{"compound": "orthorhombic Ag2 Pb1 S3", "space_group": "Cmc2₁", "method": "AM05", "atomic volume [Å3/atom]": 24.9}